First-principles data

| Formula | Space group | Theory | Result |
|---|---|---|---|
| potassium zinc oxide (K$_{2}$ZnO$_{2}$) | Ibam | r²SCAN | minimum zinc–oxygen bond distance d$_{min}$ 2.01 angstrom; minimum potassium–oxygen bond distance d$_{min}$ 2.64 angstrom |
| Pd$_{4}$Ga intermetallic | Fdd2 | r²SCAN | minimum palladium–gallium bond distance d$_{min}$ 2.56 angstrom |
| Ba4Ni | Pm-3m | r²SCAN | minimum barium–nickel bond distance d$_{min}$ 3.17 angstrom; nearest-neighbour Ba–Ba distance 4.48 angstrom |
| HfFe4Sn | F-43m | r²SCAN | nearest-neighbour Fe–Fe distance 2.47 angstrom; minimum iron–tin bond distance d$_{min}$ 2.93 angstrom; minimum hafnium–iron bond distance d$_{min}$ 2.93 angstrom |
| erbium copper germanide (Er$_{2}$CuGe$_{6}$) | Amm2 | r²SCAN | minimum copper–germanium bond distance d$_{min}$ 2.30 angstrom; nearest-neighbour Ge–Ge distance 2.46 angstrom; minimum erbium–germanium bond distance d$_{min}$ 2.95 angstrom |
| lanthanum platinum gallium silicide (La$_{2}$Pt$_{3}$GaSi$_{4}$) | P-4m2 | r²SCAN | minimum platinum–silicon bond distance d$_{min}$ 2.44 angstrom; minimum gallium–silicon bond distance d$_{min}$ 2.55 angstrom; minimum lanthanum–silicon bond distance d$_{min}$ 3.25 angstrom |
| sodium lithium molybdenum oxide (Na$_{2}$Li$_{2}$MoO$_{4}$) | P-1 | r2SCAN+U | minimum lithium–oxygen bond distance d$_{min}$ 1.92 angstrom; minimum molybdenum–oxygen bond distance d$_{min}$ 2.02 angstrom; minimum sodium–oxygen bond distance d$_{min}$ 2.32 angstrom |
| ordered Rb$_{0.5}$Na$_{0.5}$Hg$_{2}$ | P6/mmm | r²SCAN | nearest-neighbour Hg–Hg distance 2.98 angstrom; minimum sodium–mercury bond distance d$_{min}$ 3.36 angstrom; minimum rubidium–mercury bond distance d$_{min}$ 3.85 angstrom |